KMnO4 (Pnma), (001) surface, ending in O over O and K; DFT-r2SCAN; mean in-plane tensile surface stress: 0.3 N/m